Computed values

We ran Boltzmann equation in r2SCAN on 6H-Ba3SrTa2O9 and found that its mean phonon Γ/ω at room temperature (r2SCAN BTE) is 11.33 %.
When CuGeAsTe in Pmn21, #31 (temperature: 300) is calculated with Boltzmann equation in r2SCAN, the mean phonon Γ/ω at room temperature (r2SCAN BTE) is 0.91 % and the r2SCAN BTE coherent share of κ_lat at room temperature is 0.84 %.
When NaInTe2 in I4/mcm, #140 is calculated with Boltzmann equation in r2SCAN+rVV10, the mean phonon Γ/ω at room temperature (r2SCAN BTE) is 10.50 %.